Computed values

Q: What does r2SCAN give for PaScBa₂O₆ in P4/mmm?
A: The calculated density is 6.79 g cm⁻³ and the E_coh per atom is 6.75 eV per atom.